DFT results

Compound, Symmetry, Functional, Result, measured
Cu1 Na1 Nb2 S4, P3m1, r2SCANh, calculated min. direct gap 1.08 eV; ρ_calc 4.89 g/cm³, -
Cl1 Cu1 Se1 Te1, P2_1/c, HSE06, calculated min. direct gap 1.90 eV, -
Au3 K1 S2, P6_3mc, HSEsol, calculated min. direct gap 3.02 eV; ρ_calc 6.89 g/cm³, -
K1 Li1 O1, P4/nmm, HSE06, calculated min. direct gap 4.53 eV; ρ_calc 2.60 g/cm³; formation energy with respect to competing phases 29 meV per atom, -
rhombohedral aluminium trifluoride, -, HSE06, calculated min. direct gap 10.52 eV, band gap = 11.0 eV (approximate value)
Pd1 S4 Zr2, Cm, HSE06, calculated min. direct gap 1.07 eV, -
Cr1 K1 S4 Sn1, P2/m, HSE06, calculated min. direct gap 2.36 eV, -
zinc fluorogermanate, R-3, HSE06, calculated min. direct gap 7.31 eV, -